Computed values

- CsSbO2 (C2/c), (110) surface, ending in Cs over O: r²SCAN surface relaxation Δz of the outer Cs atoms (relative to the slab center, outward positive) -0.13 Å